Calculated properties

When V3Pd5 (Cmmm, no. 65) is calculated with r2SCAN meta-GGA, the PDOS(EF) of vanadium 3d orbitals per eV per atom of V is 1.62 and the PDOS(EF) of palladium 4d orbitals per eV per atom of Pd is 0.43.
When Sc3Ir2PdSn3 (P-62m, no. 189) is calculated with r2SCAN meta-GGA, the N(EF) with SOC is 0.19 per eV per atom.
We ran r2SCAN+rVV10 on C11H19Cl4N3O2Sn (P-1, no. 2) and found that its avg. Bader vol. (N) is 12.1 Å^3, its avg. Bader vol. (H) is 6.1 Å^3, its avg. Bader vol. (Sn) is 11.9 Å^3, its avg. Bader vol. (C) is 8.7 Å^3, its avg. Bader vol. (O) is 16.5 Å^3 and its avg. Bader vol. (Cl) is 32.7 Å^3.
We ran r2SCAN meta-GGA on CdBe3S4 (R3m) and found that its shear modulus of elasticity is 44 GPa and its E-modulus is 113 GPa.
When molybdenum trioxide (MoO3) (P4/nmm, no. 129) is calculated with r2SCAN meta-GGA (remark: doubtful: two programs disagree under PBEsol), the incompressibility is 114 GPa.
When C12H14Cl2O5S (P-1) is calculated with r2SCAN+rVV10, the energy offset between the first and second valence bands is 0.05 eV.
When cadmium oxide (CdO) (P4_2/mnm, no. 136) is calculated with r2SCAN meta-GGA, the electron band mass is 0.09 mₑ. Experiment gives CdO (Fm-3m) an electron mass of 0.14 m_e.
We ran r2SCAN meta-GGA on VFe3Rh4 (Pmma, no. 51) and found that its distance between the nearest iron and rhodium atoms is 2.58 Å and its distance between the nearest vanadium and rhodium atoms is 2.61 Å.
We ran r2SCAN meta-GGA on the (010) surface of NdRuSi2 (P21/m) and found that its surface energy is 1.56 J/m2.
When Hf2Al3 (Fdd2, no. 43) is calculated with r2SCAN meta-GGA, the atomic volume is 17.9 Å³/atom.
When TlCaI3 (Cmcm, no. 63) is calculated with r2SCAN shifted to the HSE06 gap + spin-orbit coupling, the absorption threshold for vertical transitions at α = 1 μm⁻¹ is 3.79 eV, the calculated absorption threshold measured from the band-gap energy is 0.10 eV, the absorption threshold for vertical transitions at α = 10 μm⁻¹ is 4.06 eV, the 589 nm absorption coefficient due to k-conserving transitions is 0.00 per μm and the theoretical maximum power conversion efficiency of a 0.5 μm thick solar cell from direct absorption is 0.3 %.
We ran r2SCAN + spin-orbit coupling on MgSb4Te7 (P-3m1, no. 164) (remark: The undoped crystal's own electrons and holes change the coefficient by 10 μV/K or more up to 10¹⁸ per cm³ at 300 K, up to 10¹⁹ at 600 K and up to 10²⁰ at 900 K, and the second set's often at heavier doping and lower temperature too. Those values, of which some even have their sign reversed, hang on the gap, and on giving electrons and holes the same relaxation time. r2SCAN can close a real gap. HSE06 gives these bands a gap of 0.12 eV) and found that its Seebeck coefficient at zero doping and T = 300 K is -23 uV/K.